Calculated properties

Crystal  Space group  System  Method  Calculated band gap [eV]  experimental value
RuTa7  Im-3m, #229  -  HSE12s  0.00  -
Ga4InBP6  P3m1, #156  -  r2SCAN0  1.80  -
ZnSr2SbO6  R-3, #148  -  HSE06  0.00  -
V2MgAg2BaO8  P-3, #147  -  HSE06  4.42  -
TaPaTl2O6  Fm-3m, #225  -  HSE06  3.15  -
Sr2InSb2F  P42/mcm  -  HSE06  1.38  -
BiFrPo2  R-3m, #166  -  HSE06  0.82  -
GaBr2I  P-1, #2  at 2 GPa  DD-r2SCANH  4.56  -
BaB2Se6  Cmce, #64  -  DD-RSH-CAM with spin-orbit coupling  3.20  -
B3 zinc oxide  -  +1.6% biaxial strain in the (110) plane  HSE06  2.13  unstrained ZnO (zinc blende, F-43m): band gap = 3.27 eV
ScZrNi  Pnma  -  r2SCAN  0.00  -
K2NiF4-type MgRb2F4  I4/mmm, #139  -  PBEsol  6.41  -
NaKN  C2/m, #12  -  HSE06  0.00  -
Sc2CI2  P-3m1  -  optB88-vdW  0.00  -
Sr3Au6Ge2Si  P-3m1  -  HSE06  0.00  -
La8Al2Ge  C2/m  -  r2SCAN  0.00  -
alpha-boron suboxide  -  -  r2SCAN  2.13  -
CrNa3H7  Cm, #8  -  r2SCAN  2.90  -
UGaBaO5  C2/c, #15  -  HSE06  3.91  -
TiHf3Se8  R-3m, #166  on the lattice of Hf3ZrSe8  PBEsol  0.16  -
RuZrLiP  F-43m, #216  -  LDA  1.11  -
AgSc3O  I4/mcm, #140  -  r2SCAN  0.00  -
Mo2W3Nb3  Immm, #71  -  r2SCAN  0.00  -
Sn3BaO4  P-62c, #190  -  GW (G₀W₀@r2SCAN)  3.11  -